First-principles data

[r2SCAN] OsSe2 (space group Pa-3): total magnetic moment = 0.00 μB per formula unit
[HSE06+D3] orthorhombic PdNa2Se2 (space group Cmc2_1, No. 36): net moment = 0.00 μB/formula unit
[r2SCAN] tetragonal Nb4Ba4O11 (space group P4/mmm, No. 123): magnetic moment = 2.34 μB/formula unit
[r2SCAN+U] orthorhombic TiHfAuO5 (space group Cmmm, No. 65): total magnetic moment = 0.00 μB per formula unit
[r2SCAN] cubic Rh7Sc4Ge6 (space group Im-3m, No. 229): net moment = 0.00 μB/formula unit
[PBEsol] TiNb8C8 (space group P-31m): magnetic moment per formula unit = 0.00 μB
[LDA] hexagonal Ni2Pd (space group P6_3/mmc, No. 194) (remark: another spin order may be lower): total magnetic moment per formula unit = 1.36 μB
[r2SCAN+rVV10] monoclinic Al5As4P (space group P2_1, No. 4): magnetic moment per formula unit = 0.00 μB
[r2SCAN] tetragonal FeMnLaP2 (space group I-4m2, No. 119): total magnetic moment = 0.00 μB per formula unit
[r2SCAN+U] Ba5Co5O14 (space group C2) (remark: the magnetic order is undecided): magnetic moment = 9.00 μB per formula unit
[r2SCAN+rVV10] Sn4GeTe4Se (space group R3m): net moment = 0.00 μB/formula unit
[r2SCAN] Ca3P2F4 (space group Pmm2): total spin moment = 0.00 μB per formula unit